Simulation summary

When LiHgFeF6 (P-31c) is calculated with PBE+U, the unit-cell volume is 237.4 Å³ and the number of formula units Z is 2.
When Mn1 N2 V1 (No. 63) is calculated with DFT (r2SCAN), the unit cell volume (16 atoms) is 142.4 Å³.
We ran MACE-MPA-0 (machine-learned potential) on As2 In6 P3 Sb1 (No. 8) and found that its cell volume is 696.2 Å³ and its number of formula units Z is 2.
We ran DFT (r2SCAN) on C2 Cr3 Ga1 (No. 194) and found that its volume of the conventional unit cell (Z = 2) is 130.7 Å³.
When Bi1 Li1 Na1 Sb1 Se4 (No. 10) is calculated with r²SCAN+rVV10, the conventional cell volume is 198.1 Å³, the number of atoms in the cell is 8 and the volume per atom is 24.76 Å³.
When Ga5Sn2 (C2/m) is calculated with PET-OMAD-S (machine-learned potential), the cell volume (14 atoms) is 287.0 Å³ and the volume per atom is 20.50 Å³.
We ran SG4 on Bi1 Ni4 Sn3 (No. 8) and found that its unit cell volume is 274.9 Å³, its number of formula units Z is 2 and its volume per atom is 17.18 Å³.
When K1 Mg3 Sb1 Te2 (No. 186) is calculated with DFT (r2SCAN), the unit-cell volume is 464.1 Å³ and the number of formula units Z is 2.
We ran PET-OMAD-S+D3(BJ) (machine-learned potential) on Cl4 Hg1 Ti2 (No. 12) and found that its unit cell volume (14 atoms) is 312.0 Å³ and its volume per atom is 22.28 Å³.
We ran DFT-PBE on zincblende GaN and found that its cell volume V (Z = 4) is 95.02 Å³.
When anti-Ruddlesden-Popper Ba4Sb2O (No. 139) is calculated with DFT (r2SCAN), the volume of the unit cell (14 atoms) is 511.1 Å³.
We ran EAM (force field) on L12 TiPd3 and found that its unit cell volume (4 atoms) is 62.91 Å³.